Calculated properties

At the HSE06+SOC level, the ZnO/CdZnO (Cd content 18.75%) interface, (10−10) orientation, at the in-plane lattice constant of Cd0.1875Zn0.8125O shows a CBM of Cd0.1875Zn0.8125O relative to ZnO of -0.366 eV, a calculated E_g(ZnO) of 2.36 eV and a calculated E_g(Cd0.1875Zn0.8125O) of 1.95 eV.